First-principles data

We ran r2SCAN with spin–orbit coupling on TaCuO3 (space group C2/m) (remark: The undoped crystal's own electrons and holes change the coefficient by 10 μV/K or more up to 10¹⁸ per cm³ at 900 K, and the second set's often at heavier doping and lower temperature too. Those values hang on the gap, and on giving electrons and holes the same relaxation time. r2SCAN usually makes a gap too narrow. HSE06 gives these bands a gap of 2.84 eV; The holes are so heavy that they may hop rather than move in bands, which the calculation assumes) and found that its thermopower S (undoped, best-conducting direction, 900 K) is -854 uV/K, its intrinsic Seebeck coefficient along the second most conductive axis at 900 K is -664 uV/K and its Seebeck coeff. (intrinsic, 3rd most conductive direction, 900 K) is 318 uV/K.

We ran r2SCAN+D3(BJ) on Sr2GeI6 (space group R-3m) and found that its harmonic mean of the directional hole effective masses is 1.504 m_0.

When HgIn4Sb4Te (space group R3m) is calculated with PBEsol, the cell volume per atom is 34.7 Å3/atom.

When a CaScO5As(110) slab (space group C2/c) (top layer O, then CaOAs, from the bulk band edges) is calculated with HSE06, the surface ionization potential is 8.03 eV.